At the PET-OMat-S (machine-learned potential) level, Ir2Ti3Zr3 (R32) shows an ω_max(Γ) of the simulation cell of 300.2 cm^-1.

At the r2SCAN meta-GGA level, the (010) MoLuO4Br surface (P-1) (OBr termination above LuO) shows an azimuthally averaged tensile surface stress of 0.8 N/m.

According to r²SCAN+rVV10, AuLa4AsS2 (P2/m) has an imaginary part of the interband dielectric function at 3 eV of 4.9 and an imaginary part of the interband dielectric function at 5 eV of 6.5.

According to r2SCAN meta-GGA, Y4Ru2In5 (P2/m) has an elastic stiffness constant C46 of 7.0 GPa.

At the r²SCAN+rVV10 with HSE06 band edges level, the monoclinic dicopper tin trisulfide (010)/trigonal silicon nitride (10-10) interface shows a valence band offset ΔEv (positive if lower in the substrate) of 2.15 eV and a conduction band offset ΔEc (positive if lower in the substrate) of -3.39 eV.

At the r²SCAN+U level, V4O5F7 (P1) shows an elastic stiffness constant C24 of 1.7 GPa, an elastic stiffness constant C25 of 3.4 GPa, an elastic stiffness constant C26 of 0.1 GPa, an elastic stiffness constant C34 of -9.1 GPa, an elastic stiffness constant C35 of -1.7 GPa and an elastic stiffness constant C36 of 1.7 GPa.

At the the study of a defect in DD-RSH-CAM (in r²SCAN+rVV10's lattice) level, interstitial arsenic (As_i) in GeAs2Te4 (R-3m) shows a depth of the deepest CTL from the closest band edge (DD-RSH-CAM functional) of 0.08 eV.

According to r2SCAN meta-GGA, kyanite (Al2SiO5) (P-1) (at 600 K) has a median mean free path of heat carriers of 33 nm, a thermal-conductivity-weighted median phonon group velocity of 5.9 km s⁻¹ and a median lifetime of heat-carrying phonons of 4.7 ps.

According to r²SCAN+rVV10, C12H10O4PbS2 (C2/c) has an average QTAIM atomic volume of Pb of 24.7 Å³, an average QTAIM atomic volume of H of 6.0 Å³, an average QTAIM atomic volume of C of 9.8 Å³, an average QTAIM atomic volume of O of 15.2 Å³ and an average QTAIM atomic volume of S of 28.3 Å³.

According to r²SCAN+rVV10, Pmmn Ag3Sn(001) on P42/mnm MgSb2O6(100) has a shortest film–substrate distance of 2.11 angstrom and an interfacial dipole shift of -1.86 eV.

At the r2SCAN meta-GGA level, CuRb2AsO4 (P21/m) shows a splitting of the top two valence bands of 0.42 eV.

At the r2SCAN meta-GGA level, ZnCeAsN (R-3m) shows a distance to the convex hull of 0.0 meV per atom, an E_coh of 4.42 eV per atom and a theoretical density of 6.72 g/cm3.

At the HSE06 hybrid DFT level, Na2SeI4 (I4/mmm) (remark: doubtful) shows an effective mass of electrons of 0.40 m_e.

At the r2SCAN meta-GGA level, a random solid solution of Mn0.25Ta0.75CoGe (Pnma) shows an enthalpy of formation of -0.29 eV per atom.

According to r2SCAN meta-GGA, Ni2Zr2Hf3 (C2/m) has a size of the Ni NMR quadrupolar coupling CQ of 19.1 MHz and a highest Ni NQR frequency of 10.3 MHz.

At the HISS level, Heusler SnCo2Sc (at 20 GPa) (remark: doubtful) shows a lowest optical-branch frequency at the BZ center (negative for an imaginary mode) of 200.4 cm^-1.